Simulation summary

PBEsol gives Cs₂LiAlI₆ (space group P4/mmm) a cell volume of 382.4 Å³ and a number of formula units Z of 1.
PBEsol gives FeCoPd₂ (space group I4/mmm) a cell volume of 103.7 Å³ and a number of atoms in the cell of 8.
LDA predicts that Au4C3 (space group R-3m) has a cell volume (hexagonal axes, Z = 3) of 288.9 Å³.
SevenNet-0+D3(BJ) (machine-learned potential) gives Ca3PClBr2 (space group P4/mmm) a cell volume of 193.3 Å³ and a number of atoms in the cell of 7.
GFN1-xTB (tight binding) gives GaAlP2 (space group P3m1) a cell volume of 175.6 Å³ and a number of formula units Z of 2.
HSEsol+SOC predicts that PtPdGeSi (space group Pmn2₁) has a cell volume (8 atoms) of 120.8 Å³.
r2SCAN gives BaPt₃AuGa (space group P6̄m2) a cell volume of 119.6 Å³ and a number of atoms in the cell of 6.
r2SCAN predicts that Ba₂SrH₄Cl₂ (space group I4/mmm) has a cell volume (18 atoms) of 381.4 Å³.
r2SCAN gives Li5Pb2 (space group R-3m) a cell volume (hexagonal axes, Z = 3) of 401.7 Å³.
r2SCAN predicts that K₂Pd₂Sb (space group R3̄m) has a cell volume (hexagonal axes) of 567.8 Å³ and a number of formula units Z of 3.
PBEsol predicts that SrMgAg₂In₂ (space group P3̄m1) has a cell volume of 144.4 Å³ and a number of atoms in the cell of 6.
HSE06+D3 gives AlBr3 (space group R-3) a cell volume (hexagonal axes, Z = 6) of 623.8 Å³.
r2SCAN gives Pd6Au5Ge (space group Immm) a cell volume of 385.0 Å³ and a number of formula units Z of 2.
r2SCAN predicts that EuAu₅Ga (space group I4̄m2) has a cell volume of 273.0 Å³ and a number of formula units Z of 2.
PBEsol gives HfZr2TiN2 (space group Amm2) a cell volume of 175.7 Å³ and a number of atoms in the cell of 12.
PBEsol gives SrCaMn₂O₆ (space group Fm3̄m) (remark: not the ground state) a cell volume (40 atoms) of 424.2 Å³ and a volume per atom of 10.60 Å³.
rVV10 predicts that Rb5Li6B11O22 (space group C2) has a cell volume of 1099 Å³, a number of formula units Z of 2 and a volume per atom of 12.49 Å³.
PET-OMat-S (machine-learned potential) predicts that Sn₂Ge₃SeTe₄ (space group Imm2) has a cell volume of 589.0 Å³ and a number of formula units Z of 2.
LDA gives CaPdZn₆ (space group P4/mmm) a cell volume of 135.9 Å³ and a number of formula units Z of 1.
PBEsol predicts that Nb2ZrCr (space group Cmmm) has a cell volume of 135.6 Å³, a number of atoms in the cell of 8 and a volume per atom of 16.95 Å³.
r2SCAN gives wurtzite-kesterite Ag₂ZnSiS₄ a cell volume of 333.4 Å³ and a number of atoms in the cell of 16.
MACE-MPA-0 (machine-learned potential) predicts that MgYZn₂In (space group F222) has a cell volume (Z = 12) of 1280 Å³.
HSEsol predicts that Cs4NaSn8TeI3Cl16 (space group P1) has a cell volume of 1167 Å³ and a number of atoms in the cell of 33.
r2SCAN+rVV10 gives Na₂SiO₂(OH)₂·4H₂O (space group P1̄) a cell volume of 386.4 Å³, a number of formula units Z of 2 and a volume per atom of 9.200 Å³.
LDA predicts that V₄CN₃ (space group Cmmm) has a cell volume (Z = 2) of 134.8 Å³.
r2SCAN+rVV10 gives Cs₃Rb(O₂)₂ (space group C2) a cell volume (16 atoms) of 392.3 Å³.
EAM (force field) gives Ti₃Mo₃Co₇ (space group R3m) a cell volume (hexagonal axes, 39 atoms) of 536.6 Å³ and a volume per atom of 13.76 Å³.
r2SCANh+SOC predicts that In₄GaP₃Sb₂ (space group R3m) has a cell volume (hexagonal axes) of 839.8 Å³ and a number of formula units Z of 3.
r2SCAN gives NaLuW₂O₈ (space group P3̄m1) a cell volume (Z = 1) of 197.3 Å³.
r2SCAN predicts that Zr₂AlSi₂ (space group P4/mbm) has a cell volume of 171.9 Å³ and a number of formula units Z of 2.
MACE-MPA-0+D3(BJ) (machine-learned potential) gives La₄Ti₃O₁₂ (space group R3̄) a cell volume (hexagonal axes) of 699.1 Å³ and a number of formula units Z of 3.
PBEsol gives VO₂(B) (space group C2/m) a cell volume (24 atoms) of 265.4 Å³.